Calculated properties

With rVV10, we obtain for CO2 in Pbcn (remark: doubtful: two programs disagree under rVV10) a cell volume of 170.9 Å³, a number of atoms in the cell of 12 and a volume per atom of 14.24 Å³. Calculations on WMoSe6 in P4/mmm with PBE yield a cell volume of 242.1 Å³ and a number of formula units Z of 1.